First-principles data

rhombohedral Sc2Se3 (scandium selenide) [#148], calculated at 600 K; r2SCAN; frequency below which phonons contribute 50% of κL in 100 nm grains: 57 cm^-1; frequency below which phonons contribute 90% of κL in 100 nm grains: 138 cm^-1
hexagonal CuGd3SiS7 [#173], calculated at 300 K; r2SCAN; frequency below which phonons contribute 50% of κL in 100 nm grains: 44 cm^-1; frequency below which phonons contribute 90% of κL in 100 nm grains: 115 cm^-1
trigonal BiTeI [#156], calculated at 300 K; r2SCAN+rVV10; frequency below which phonons contribute 50% of κL in 100 nm grains: 36 cm^-1; frequency below which phonons contribute 90% of κL in 100 nm grains: 111 cm^-1
orthorhombic AlBeNa3Si2O8 [#18], calculated at 300 K; r2SCAN; frequency below which phonons contribute 50% of κL in 100 nm grains: 77 cm^-1; frequency below which phonons contribute 90% of κL in 100 nm grains: 354 cm^-1
AlH3 [Pnnm], at 300 K; r2SCAN; frequency below which phonons contribute 50% of κL in 100 nm grains: 125 cm^-1; frequency below which phonons contribute 90% of κL in 100 nm grains: 253 cm^-1
rhombohedral TiVF6 (titanium vanadium fluoride) [#148], calculated at 600 K; r2SCAN+U; frequency below which phonons contribute 50% of κL in 100 nm grains: 100 cm^-1; frequency below which phonons contribute 90% of κL in 100 nm grains: 343 cm^-1
T2-Al2MgC2 [#164], calculated at 600 K; r2SCAN; frequency below which phonons contribute 50% of κL in 100 nm grains: 191 cm^-1; frequency below which phonons contribute 90% of κL in 100 nm grains: 458 cm^-1
orthorhombic Ba6Mg7H26 (barium magnesium hydride) [#71], calculated at 300 K; r2SCAN; frequency below which phonons contribute 50% of κL in 100 nm grains: 54 cm^-1; frequency below which phonons contribute 90% of κL in 100 nm grains: 285 cm^-1
monoclinic Li2Cu3Se4O14 [#15], calculated at 600 K; r2SCAN; frequency below which phonons contribute 50% of κL in 100 nm grains: 41 cm^-1; frequency below which phonons contribute 90% of κL in 100 nm grains: 145 cm^-1
monoclinic SnCdSbP [#9], calculated at 300 K; r2SCAN+rVV10; frequency below which phonons contribute 50% of κL in 100 nm grains: 45 cm^-1; frequency below which phonons contribute 90% of κL in 100 nm grains: 99 cm^-1
orthorhombic AgBi2RuO8 (silver bismuth ruthenium oxide) [#65], calculated at 300 K; r2SCAN; frequency below which phonons contribute 50% of κL in 100 nm grains: 74 cm^-1; frequency below which phonons contribute 90% of κL in 100 nm grains: 179 cm^-1
orthorhombic MgZnTe2 (magnesium zinc telluride) [#31], calculated at 300 K; r2SCAN+rVV10; frequency below which phonons contribute 50% of κL in 100 nm grains: 49 cm^-1; frequency below which phonons contribute 90% of κL in 100 nm grains: 89 cm^-1
monoclinic Ag2B2SeS3 [#5], calculated at 600 K; r2SCAN; frequency below which phonons contribute 50% of κL in 100 nm grains: 66 cm^-1; frequency below which phonons contribute 90% of κL in 100 nm grains: 384 cm^-1
monoclinic MnGa2AlS6 (manganese gallium aluminum sulfide) [#15], calculated at 300 K; r2SCAN; frequency below which phonons contribute 50% of κL in 100 nm grains: 56 cm^-1; frequency below which phonons contribute 90% of κL in 100 nm grains: 141 cm^-1
monoclinic Sr3Ga2As4 (strontium gallium arsenide) [#15], calculated at 600 K; r2SCAN+rVV10; frequency below which phonons contribute 50% of κL in 100 nm grains: 42 cm^-1; frequency below which phonons contribute 90% of κL in 100 nm grains: 116 cm^-1
CsAuPSeS2 [C2/m], at 300 K; r2SCAN+rVV10; frequency below which phonons contribute 50% of κL in 100 nm grains: 28 cm^-1; frequency below which phonons contribute 90% of κL in 100 nm grains: 72 cm^-1
rhombohedral YBiTe3 (yttrium bismuth telluride) [#160], calculated at 600 K; r2SCAN+rVV10; frequency below which phonons contribute 50% of κL in 100 nm grains: 34 cm^-1; frequency below which phonons contribute 90% of κL in 100 nm grains: 73 cm^-1
GaGeSe [R-3m], at 300 K; r2SCAN+rVV10; frequency below which phonons contribute 50% of κL in 100 nm grains: 70 cm^-1; frequency below which phonons contribute 90% of κL in 100 nm grains: 123 cm^-1
monoclinic BaSrAs4 (barium strontium arsenide) [#6], calculated at 300 K; r2SCAN+rVV10; frequency below which phonons contribute 50% of κL in 100 nm grains: 56 cm^-1; frequency below which phonons contribute 90% of κL in 100 nm grains: 109 cm^-1
tetragonal Zr2La2O5Se2 [#139], calculated at 600 K; r2SCAN; frequency below which phonons contribute 50% of κL in 100 nm grains: 77 cm^-1; frequency below which phonons contribute 90% of κL in 100 nm grains: 313 cm^-1
monoclinic YBS3 [#14], calculated at 600 K; r2SCAN; frequency below which phonons contribute 50% of κL in 100 nm grains: 55 cm^-1; frequency below which phonons contribute 90% of κL in 100 nm grains: 148 cm^-1
monoclinic SnHgCu2Te2S2 [#5], calculated at 300 K; r2SCAN+rVV10; frequency below which phonons contribute 50% of κL in 100 nm grains: 35 cm^-1; frequency below which phonons contribute 90% of κL in 100 nm grains: 87 cm^-1
triclinic BaSc2P4O14 [#2], calculated at 600 K; r2SCAN; frequency below which phonons contribute 50% of κL in 100 nm grains: 96 cm^-1; frequency below which phonons contribute 90% of κL in 100 nm grains: 505 cm^-1
Mg2TeS [R3m], at 600 K; r2SCAN+rVV10; frequency below which phonons contribute 50% of κL in 100 nm grains: 63 cm^-1; frequency below which phonons contribute 90% of κL in 100 nm grains: 148 cm^-1
SrGaH5 [Pnma], at 300 K; r2SCAN; frequency below which phonons contribute 50% of κL in 100 nm grains: 61 cm^-1
In4Sb2S9 [P-3c1], at 300 K; r2SCAN; frequency below which phonons contribute 50% of κL in 100 nm grains: 41 cm^-1; frequency below which phonons contribute 90% of κL in 100 nm grains: 136 cm^-1
orthorhombic FeTaO4 (iron tantalum oxide) [#60], calculated at 300 K; r2SCAN+U; frequency below which phonons contribute 50% of κL in 100 nm grains: 90 cm^-1; frequency below which phonons contribute 90% of κL in 100 nm grains: 266 cm^-1
orthorhombic Ga5P3Se2S [#25], calculated at 600 K; r2SCAN; frequency below which phonons contribute 50% of κL in 100 nm grains: 67 cm^-1; frequency below which phonons contribute 90% of κL in 100 nm grains: 134 cm^-1
rhombohedral TlFe3S2O14H6 [#166], calculated at 300 K; r2SCAN+U; frequency below which phonons contribute 50% of κL in 100 nm grains: 60 cm^-1; frequency below which phonons contribute 90% of κL in 100 nm grains: 262 cm^-1
tetragonal BeZnGe2N4 [#82], calculated at 600 K; r2SCAN; frequency below which phonons contribute 50% of κL in 100 nm grains: 124 cm^-1; frequency below which phonons contribute 90% of κL in 100 nm grains: 221 cm^-1
Mg2TaMoO6 [R3], at 600 K; r2SCAN+U; frequency below which phonons contribute 50% of κL in 100 nm grains: 78 cm^-1; frequency below which phonons contribute 90% of κL in 100 nm grains: 196 cm^-1
hexagonal MoW3Te6Se2 [#187], calculated at 600 K; r2SCAN+rVV10; frequency below which phonons contribute 50% of κL in 100 nm grains: 64 cm^-1; frequency below which phonons contribute 90% of κL in 100 nm grains: 102 cm^-1